First-principles data

indium sulfide In2S3 (#151), temperature: 300, bands: hse06, carriers: electrons, doping: 19 / r2SCAN's bands fitted to HSE06's (with spin-orbit coupling) / band-gap energy of the bands employed, from HSE06 with spin-orbit coupling (SOC) 1.76 eV
Cu4MgNb2Te8 (P-4m2) / r2SCAN's bands fitted to HSE06's (with spin-orbit coupling) / band-gap energy of the bands employed, from HSE06 with spin-orbit coupling (SOC) 1.22 eV
Sn2Ge3Te5 (#160), temperature: 600, bands: hse06, carriers: electrons, doping: 19 / r2SCAN's bands fitted to HSE06's (with spin-orbit coupling) / band-gap energy of the bands employed, from HSE06 with spin-orbit coupling (SOC) 0.44 eV
hafnium selenide HfSe2 (#164), temperature: 600, bands: hse06, carriers: holes, doping: 19 / r2SCAN's bands fitted to HSE06's (with spin-orbit coupling) / band-gap energy of the bands employed, from HSE06 with spin-orbit coupling (SOC) 0.65 eV
Al2GeS (#122) / r2SCAN's bands fitted to HSE06's (with spin-orbit coupling) / band-gap energy of the bands employed, from HSE06 with spin-orbit coupling (SOC) 1.74 eV